Computed values

1. Fe2Ni7 [P-31m]: r2SCAN energy above the ground-state hull 79 meV atom⁻¹, crystal binding energy relative to isolated atoms 4.69 eV per atom, N(EF) 0.78 per eV per atom, γ_bare 16.65 mJ/(mol K²), density ρ 8.91 g/cm3
2. TiMoCr4 [F-43m]: r2SCAN energy above the ground-state hull 205 meV atom⁻¹, crystal binding energy relative to isolated atoms 3.88 eV per atom, N(EF) 0.96 per eV per atom, γ_bare 13.62 mJ/(mol K²), density ρ 7.46 g/cm3
3. La2Mg6Sn3 [P-62m]: r2SCAN energy above the ground-state hull 25 meV atom⁻¹, crystal binding energy relative to isolated atoms 2.99 eV per atom, N(EF) 0.17 per eV per atom, γ_bare 4.4 mJ/(mol K²), density ρ 4.45 g/cm3, ΔEf with SOC -0.457 eV per atom
4. LaCuZn2 [Cmcm]: r2SCAN energy above the ground-state hull 21 meV atom⁻¹, crystal binding energy relative to isolated atoms 3.00 eV per atom, N(EF) 0.42 per eV per atom, γ_bare 3.92 mJ/(mol K²), density ρ 7.29 g/cm3
5. Sc3Ag2Al7 [R-3m]: r2SCAN energy above the ground-state hull 25 meV atom⁻¹, crystal binding energy relative to isolated atoms 3.98 eV per atom, N(EF) 0.39 per eV per atom, γ_bare 11.0 mJ/(mol K²), density ρ 4.19 g/cm3
6. Sr6Cu2In [Immm]: r2SCAN energy above the ground-state hull 62 meV atom⁻¹, crystal binding energy relative to isolated atoms 2.45 eV per atom, N(EF) 0.75 per eV per atom, γ_bare 15.93 mJ/(mol K²), density ρ 3.85 g/cm3
7. BaZn2In9 [P6/mmm]: r2SCAN energy above the ground-state hull 115 meV atom⁻¹, crystal binding energy relative to isolated atoms 2.32 eV per atom, N(EF) 0.44 per eV per atom, γ_bare 12.4 mJ/(mol K²), density ρ 6.71 g/cm3
8. Mn3V(PO4)6 [R3]: r2SCAN energy above the ground-state hull 56 meV atom⁻¹, crystal binding energy relative to isolated atoms 5.19 eV per atom, N(EF) 0.42 per eV per atom, γ_bare 34.0 mJ/(mol K²), density ρ 3.20 g/cm3
9. Y2Ir2In [C2/c]: r2SCAN energy above the ground-state hull 0.0 meV atom⁻¹, crystal binding energy relative to isolated atoms 5.83 eV per atom, N(EF) 0.72 per eV per atom, γ_bare 8.50 mJ/(mol K²), density ρ 10.36 g/cm3, ΔEf with SOC -0.842 eV per atom
10. HfZrPdAu [P4mm]: r2SCAN energy above the ground-state hull 12 meV atom⁻¹, crystal binding energy relative to isolated atoms 5.53 eV per atom, N(EF) 0.49 per eV per atom, γ_bare 4.64 mJ/(mol K²), density ρ 12.52 g/cm3, ΔEf with SOC -0.645 eV per atom
11. La4IrSn [C2/c]: r2SCAN energy above the ground-state hull 95 meV atom⁻¹, crystal binding energy relative to isolated atoms 5.00 eV per atom, N(EF) 0.84 per eV per atom, γ_bare 11.82 mJ/(mol K²), density ρ 7.50 g/cm3, ΔEf with SOC -0.643 eV per atom
12. Ti2CoPt9 [P4/mmm]: r2SCAN energy above the ground-state hull 0.0 meV atom⁻¹, crystal binding energy relative to isolated atoms 6.12 eV per atom, N(EF) 0.57 per eV per atom, γ_bare 16.1 mJ/(mol K²), density ρ 17.77 g/cm3, ΔEf with SOC -0.660 eV per atom
13. CaYNi4In2 [Pmm2]: r2SCAN energy above the ground-state hull 48 meV atom⁻¹, crystal binding energy relative to isolated atoms 4.08 eV per atom, N(EF) 0.70 per eV per atom, γ_bare 13.20 mJ/(mol K²), density ρ 6.94 g/cm3
14. NiPd9Zn2 [P4/mmm]: r2SCAN energy above the ground-state hull 44 meV atom⁻¹, crystal binding energy relative to isolated atoms 3.91 eV per atom, N(EF) 1.04 per eV per atom, γ_bare 29.4 mJ/(mol K²), density ρ 11.07 g/cm3
15. ZrCo2Zn20 [Fd-3m]: r2SCAN energy above the ground-state hull 0.0 meV atom⁻¹, crystal binding energy relative to isolated atoms 2.10 eV per atom, N(EF) 0.27 per eV per atom, γ_bare 14.5 mJ/(mol K²), density ρ 7.84 g/cm3; vs experiment: Sommerfeld coefficient 24.8 mJ/(mol K²) (CeCr2Al20 type, single crystal, adiabatic heat-pulse calorimetry)
16. Pb2BiIrO8 [Cmmm]: r2SCAN energy above the ground-state hull 73 meV atom⁻¹, crystal binding energy relative to isolated atoms 4.10 eV per atom, N(EF) 0.24 per eV per atom, γ_bare 6.8 mJ/(mol K²), density ρ 9.48 g/cm3, ΔEf with SOC -0.877 eV per atom